First-principles data

r2SCAN + spin-orbit coupling gives MgMn₂(PO₄)₂ (Amm2) a magnetic anisotropy constant K of 0.046 MJ/m³ and a MAE of 0.021 meV per magnetic atom. r2SCAN + spin-orbit coupling gives K2MnCl5 (I4mm) a magnetic anisotropy constant K of 0.18 MJ/m³, a MAE of 0.25 meV per magnetic atom, a μ₀H_K of 2.2 T, a magnetic hardness parameter √(K/(μ₀M_s²)) of 2.29, a theoretical (BH)_max of 9 kJ/m³ and a spin magnetisation of 0.21 T. r2SCAN + spin-orbit coupling gives NiPt₆Al₂ (Fmmm) a magnetic anisotropy constant K of 0.44 MJ/m³ and a MAE of 0.35 meV per magnetic atom. r2SCAN + spin-orbit coupling gives Mn₂Ni₉Ir (P4/mmm) a magnetic anisotropy constant K of 1.99 MJ/m³, a MAE of 0.15 meV per magnetic atom, a magnetic hardness parameter √(K/(μ₀M_s²)) of 1.22, a theoretical (BH)_max of 336 kJ/m³ and a spin magnetisation of 1.30 T. r2SCAN + spin-orbit coupling gives ZrCo₃ (R3̄m) a magnetic anisotropy constant K of 1.24 MJ/m³, a MAE of 0.14 meV per magnetic atom, a μ₀H_K of 3.9 T, a magnetic hardness parameter √(K/(μ₀M_s²)) of 1.55, a theoretical (BH)_max of 129 kJ/m³ and a spin magnetisation of 0.80 T. r2SCAN + spin-orbit coupling gives BaMnMo₂O₈ (R3̄) a magnetic anisotropy constant K of 0.041 MJ/m³ and a MAE of 0.045 meV per magnetic atom. r2SCAN + spin-orbit coupling predicts that CaYNi₁₀ (Pmmm) has a magnetic anisotropy constant K of 0.58 MJ/m³, a MAE of 0.058 meV per magnetic atom, a μ₀H_K of 4.8 T, a magnetic hardness parameter √(K/(μ₀M_s²)) of 2.82, a theoretical (BH)_max of 18 kJ/m³ and a spin magnetisation of 0.30 T.